First-principles data

HSE06 predicts that NiSbAs (space group Cc) has a calculated energy band gap of 0.78 eV.

SevenNet-l3i5+D3(BJ) (machine-learned potential) gives a sheet of WMoS4 (space group Pmmn) (3 layers) a cleaving energy of 0.56 J/m².